Yb₂Si₅N₈ in Cc; r²SCAN; r2SCAN gap without the coupling: 0.35 eV
Sc6NiGa5 in Cmmm; r²SCAN; field gradient Vzz (Ni): 2.65 ×10²¹ V/m²; field gradient's asymmetry (Ni): 0.39; quadrupole coupling size (Ni): 10.4 MHz; highest NQR line (Ni): 5.32 MHz
Cs₂SrBr₄ in Cmce; r2SCAN+rVV10; formation energy: -2.19 eV/atom
chalcopyrite zinc germanium diarsenide, As-on-Zn antisite defect (AsZn); r2SCAN with HSE06 band edges (remark: further charges may be stable); transition level above valence band (+2/+1): 0.14 eV; transition level below conduction band (+2/+1): 0.89 eV; transition level above valence band (+1/-1): 0.93 eV; transition level below conduction band (+1/-1): 0.10 eV
C14H13N3O4S2 in P-1; r2SCAN+rVV10; electron mass (at 9° from [1−10]): 1.6 m_e; electron mass (at 16° from [110]): 8.3 m_e; electron mass (at 17° from the normal to the ab plane): 9.7 m_e
YAgGa₅ in P4/mmm; r²SCAN; states at the Fermi level: 0.37 per eV per atom
SeS2 in P1; HSE06+D3; lattice constant a: 4.916 Å; lattice constant b: 6.380 Å; lattice constant c: 6.394 Å; density: 2.605 g/cm³; mean distance to the nearest neighbour: 2.087 Å
MnGeO₂ in P2₁; r2SCAN+U+rVV10; formation energy: -1.56 eV/atom
Ag₄CdGe₂S₇ in Cc, Cl interstitial (Clᵢ); r2SCAN, against HSE06's band edges; defect's donor level, below the conduction-band bottom: 0.93 eV; defect's acceptor level, above the valence-band top: 0.93 eV; defect's deepest level, from the nearer band edge: 0.93 eV
SrMgGa₄ in P6̄m2; PET-OMAD-S (machine-learned potential); lowest optical phonon at the zone centre (negative if imaginary): 79.29 cm⁻¹
C₁₁H₁₁CaNO₇ in P1̄; r2SCAN+rVV10; mean Bader basin volume (Ca): 11.8 Å³; mean Bader basin volume (C): 8.7 Å³; mean Bader basin volume (O): 16.4 Å³; mean Bader basin volume (N): 11.6 Å³; mean Bader basin volume (H): 5.3 Å³
tetragonal LaBiOS₂; r2SCAN+rVV10; density: 6.26 g/cm³; energy above competing phases: -5 meV/atom; cohesive energy: 5.12 eV/atom
Na₃Bi₂USe₆ in C2/m; r2SCAN+rVV10; formation energy: -1.09 eV/atom
Ag₂SeO₄(011)/CuInSe₂(110) junction; r2SCAN+rVV10; work of separation: 0.849 J/m²; shortest distance across: 2.21 Å; interface dipole: 0.179 eV
CsRb₃Tl₂F₆ in C2/m; r²SCAN; volume: 22.9 Å³/atom
SrSc₂In₂ in P4/mbm; r²SCAN; Curie Weiss temperature: 194 K